First-principles data

La4GaBiN (Cmcm) was studied in r2SCAN+rVV10, where its modulus of elasticity in shear equals 24.8 GPa, its Young's modulus E equals 65.2 GPa, its Poisson's ratio (μ) equals 0.32, its volumetric mass density equals 6.85 g cm⁻³, its bulk modulus of elasticity equals 59.3 GPa and its universal anisotropy index (5G_V/G_R + K_V/K_R − 6) equals 0.84.
Be2Te7Cl6 (Pnnm) was studied in r2SCAN+rVV10, where its C44 equals 4.1 GPa, its C55 equals 7.7 GPa and its C66 equals 8.7 GPa.
Ge on Cu's site in stannite Cu2HgGeS4 (I-42m) (in the growth that favours it most) was studied in r2SCAN with HSE06 band edges (remark: further charges may be stable), where its defect formation energy at the valence band maximum (q = +3) equals 0.36 eV, its defect formation energy at the valence band maximum (q = +2) equals 0.68 eV, its defect formation energy at the valence band maximum (q = +1) equals 1.01 eV and its defect formation energy at the valence band maximum (q = 0) equals 2.09 eV.
Within r2SCAN meta-GGA, PuIn (P4/mmm) is found to have a ⟨q_Bader⟩(Pu) of 0.71 e and a ⟨q_Bader⟩(In) of -0.71 e.
Within OFR2, Sn2AlNbO6 (Pmm2) is found to have a calculated VBM–CBM gap of 1.2 eV.
Within r2SCAN meta-GGA, Mo4GaSiC2 (P-6m2) is found to have a free-carrier plasma energy without interband screening of 4.90 eV, a minimum unscreened ħω_p over polarizations of 3.03 eV, an energy of the lowest plasmon mode of 22.52 eV, a plasmonic quality factor −ε_1/ε_2 at 633 nm of 0.21, a solar absorptance α_s (opaque) of 41 % and a fraction of daylight transmitted by a 10-nm-thick film of 25 %.
In experiments on InPS4 (I-4), a = 5.59 Å (tetragonal). InPS4 (I-4) was studied in SCAN, where its unit-cell parameter a equals 5.733 Å and its lattice constant c equals 9.007 Å.
Within r2SCAN+rVV10, C5H4N2O7U (P2_1/c) is found to have a C44 of 27.7 GPa, a C55 of 23.6 GPa, a C66 of 15.5 GPa, a C15 of -17.2 GPa, a C25 of -14.3 GPa and a C35 of -12.2 GPa.
Within r2SCAN meta-GGA, La6ZnIn5 (Cmmm) is found to have a mean La Bader volume of 26.4 Å^3, a mean Zn Bader volume of 28.5 Å^3 and a mean In Bader volume of 35.7 Å^3.
Within r2SCAN + SOC, LaAgZnAs2 (P3m1) (remark: The undoped crystal's own electrons and holes change the coefficient by 10 μV/K or more up to 10¹⁸ per cm³ at 600 K and up to 10¹⁹ at 900 K, and the second set's often at heavier doping and lower temperature too. Those values hang on the gap, and on giving electrons and holes the same relaxation time. r2SCAN usually makes a gap too narrow. HSE06 gives these bands a gap of 0.71 eV) is found to have a Seebeck coefficient S_a of the undoped material at 300 K of 247 uV/K, a Seebeck coefficient S_a of the undoped material at 600 K of 136 uV/K, a Seebeck coefficient S_a of the undoped material at 900 K of 66 uV/K, a Seebeck coefficient along c at zero doping and T = 300 K of -441 uV/K, a Seebeck coefficient along c at zero doping and T = 600 K of -194 uV/K and a Seebeck coefficient along c at zero doping and T = 900 K of -44 uV/K.
Within r2SCAN meta-GGA, Y2Ir3AuSi4 (P-4m2) is found to have a CIE 1976 lightness of 75, a redness (a*) of 1, a b* of 14 and a colour coordinate C* (CIELAB) of 14.
Within r2SCAN with HSE06 band edges, Al_Y in YAlTeO6 (P-31c) (in the growth regime where the defect forms most readily) (remark: further charges may be stable) is found to have a midgap formation energy of 2.90 eV.
Measurements on InSb (F-43m) find a density of 5.775 g/cm³ (298 K) and a cohesive energy of 2.786 eV per atom. indium antimonide-I was studied in r2SCAN meta-GGA, where its volumetric mass density equals 5.58 g cm⁻³, its decomposition energy ΔE_d (compound minus competing phases) equals -233 meV/atom, its atomization energy per atom equals 2.72 eV/atom and its DOS at the Fermi level equals 0.00 per eV per atom.
Within r2SCAN meta-GGA, EuSc2Se4 (Pnma) is found to have a mean Eu Bader volume of 20.2 Å^3, a mean Sc Bader volume of 10.8 Å^3 and a mean Se Bader volume of 32.1 Å^3.
Within r2SCAN+rVV10, Cs2AuZnO (P2_1/m) is found to have a formation energy from the elements of -0.9 eV/atom.
Within r2SCAN meta-GGA, EuMn2P2 (P-3m1) is found to have a DOS(E_F) of 0.43 per eV per atom.